At the rev-vdW-DF2 level, NbW₃S₃Se₅ (P3m1, #156) shows a cell volume V of 238.2 Å³, a number of formula units Z of 1 and a volume per atom of 19.85 Å³.

At the DFT (PBE) level, pseudobrookite Ga₂TiO₅ shows a volume of the unit cell of 368.6 Å³ and a number of formula units Z of 4.

At the r²SCAN+D3(BJ) level, La₂IrNi (R3m, #160) shows a cell volume (hexagonal axes, Z = 3) of 327.0 Å³.

At the DFT (r2SCAN) level, Y2Sc2AlN5 (R3m) shows a volume of the unit cell (hexagonal axes) of 361.3 Å³ and a number of atoms in the cell of 30.